First-principles data

crystal  symmetry  case  functional  remark  result
AlNi8Sc3  #160  -  r2SCAN  -  colour CIELAB (L*) 80; colour CIELAB (a*) 3; colour CIELAB (b*) 3; colour CIELAB (C*) 4
Be7HgS5Se3  #156  -  HSE06  -  calculated band gap 2.1 eV
Co2MnMgC  #123  -  r2SCAN  metallic, and in good metals electrons carry most of the heat  bulk over shear modulus 1.47; longitudinal sound speed 6.47 km/s; transverse sound speed 3.87 km/s; mean sound speed 4.28 km/s; Debye temperature 561 K; minimum lattice thermal conductivity 1.5 W/(m K)
HgAg4Si2S7  #9  -  r2SCAN  -  electron mass (along [101]) 0.23 m_e; electron mass (along b) 0.31 m_e; electron mass (at 26° from [10−1]) 0.33 m_e
Rh2KP2  #139  (100) face, 3.9 Å thin film  PBEsol+DMFT  -  largest lasting moment of a d shell in the paramagnet 0.067 μB; largest instantaneous moment of a d shell 1.179 μB; mass enhancement of the quasiparticles 1.063
Al(110) [Fm-3m] grown on Na2PtO2(001) [Immm], fit 2  -  -  r²SCAN+rVV10  this method failed a lab check: work of separation  work of separation 0.808 J/m²
AuLa5S4  #12  -  r²SCAN+rVV10  -  plasma frequency 2.44 eV; rms Fermi velocity 2.86 ×10⁵ m/s; resistivity times mean free path 26.0 ×10⁻¹⁶ Ω m²; lowest plasma frequency 1.91 eV; highest plasma frequency 2.81 eV; resistivity times mean free path along best axis 20.8 ×10⁻¹⁶ Ω m²
Sn3MgO4  #99  at 2 GPa  LDA  -  calculated band gap 0.7 eV